{"formula": "CaCeUO6", "sg": "P3m1", "xc": "r2SCAN+U", "net moment [μB/atom]": 0.0}
{"formula": "KAu5Cd4", "sg": "P4/mmm", "xc": "r2SCAN", "net moment [μB/atom]": 0.0}
{"formula": "LiCaSb", "sg": "P6_3/mmc", "xc": "r2SCAN", "net moment [μB/atom]": 0.0}
{"formula": "Y2O2(O2)", "sg": "P-3m1", "xc": "r2SCAN+rVV10", "net moment [μB/atom]": 0.0}
{"formula": "Li2Ni2GeSi", "sg": "P4mm", "xc": "r2SCAN", "net moment [μB/atom]": 0.0}
{"formula": "ThBeSi", "sg": "P6_3/mmc", "xc": "r2SCAN+rVV10", "net moment [μB/atom]": 0.0}
{"formula": "cubic BaTiO3", "sg": "Pm-3m", "xc": "r2SCAN", "net moment [μB/atom]": 0.0}
{"formula": "lithium manganese dioxide", "sg": "Pmmn", "xc": "PBE", "net moment [μB/atom]": 0.0}
{"formula": "EuPd2Sn2", "sg": "P4/nmm", "xc": "r2SCAN", "net moment [μB/atom]": 0.0}
{"formula": "rubidium tetrachlorocuprate(II)", "sg": "Cmce", "xc": "optB86b-vdW", "net moment [μB/atom]": 0.0}
{"formula": "KTlO2", "sg": "R-3m", "xc": "r2SCAN", "net moment [μB/atom]": 0.0}
{"formula": "LiVF3", "sg": "P2_1/c", "xc": "r2SCAN+rVV10", "net moment [μB/atom]": 0.0}
{"formula": "Li8GdAg", "sg": "C2/m", "xc": "r2SCAN", "net moment [μB/atom]": 0.0}
{"formula": "CsSiHS", "sg": "P2_1/m", "xc": "r2SCAN+rVV10", "net moment [μB/atom]": 0.0}
{"formula": "KNi4Te4", "sg": "I4/mmm", "xc": "r2SCAN+rVV10", "net moment [μB/atom]": 0.0}
{"formula": "Zr2PSe2", "sg": "R-3m", "xc": "r2SCAN+rVV10", "net moment [μB/atom]": 0.0}